Simulation summary

According to r2SCAN meta-GGA, TiMo2RuN4 in P-3m1 has a conventional cell volume of 78.89 Å³, a number of formula units Z of 1 and a volume per atom of 9.862 Å³. According to r2SCAN+U, CaTiP2O6 in P-1 has a conventional cell volume (Z = 4) of 517.6 Å³. At the DFT (PBEsol) level, In3Al3P5Sb in P3m1 shows a conventional cell volume (12 atoms) of 288.8 Å³. At the r2SCAN+rVV10 level, Ag2CdSnTe3S in Cm shows a conventional cell volume of 491.7 Å³, a number of atoms in the cell of 16 and a volume per atom of 30.73 Å³. According to DFT (PBEsol), NbRu5CoAl5 in I-4m2 has a conventional cell volume (Z = 2) of 319.3 Å³ and a volume per atom of 13.31 Å³. According to Stillinger-Weber (force field), Zn3STe2 in F222 has a conventional cell volume (24 atoms) of 611.7 Å³. At the LAK level, ZrNiSn in P63mc shows a conventional cell volume (6 atoms) of 115.7 Å³. According to PBE+D3(BJ), VSnSe4 in P2/m has a conventional cell volume of 134.4 Å³, a number of formula units Z of 1 and a volume per atom of 22.40 Å³.